Computed values

Compound	Space group	Case	Functional	Result
KNa2SmI6	R3	-	r2SCAN+rVV10 shifted to the HSE06 gap	refractive index extrapolated to infinite wavelength 1.89; high-frequency dielectric constant 3.56; n at 589 nm 1.95; optical anisotropy Δn in the long-wavelength limit 0.004; birefringence (λ = 589 nm) 0.005; Abbe value 20
CaRuO3	P6322	-	r²SCAN	net magnetic moment μ 0.00 μ_B/atom
EuZn13	No. 226	-	r²SCAN	color coordinate L* 86; color coordinate a* 0.00; yellowness (b*) -1; C*_ab 1
W4Mo3	No. 166	-	LDA	DOS near E_F (about ±0.2 eV) 0.526 states/eV per atom
Be2Ge2As3P	No. 5	-	r²SCAN	volume per atom 19.2 A^3/atom
CsY5S8	No. 12	-1.2% biaxial strain in the (001) plane	HSE06	theoretical minimum direct band gap 3.212 eV
Ti4VGe3	I4/mcm	-	r2SCAN+DMFT at 600 K with a fixed double counting	spectral weight on magnetic ions normalised to the total at the poorer edge of the DMFT energy gap, assigned 0 if there is no gap or a broad band sets it 0.00 %
NiPt3	No. 166	-	r²SCAN	bulk modulus 244 GPa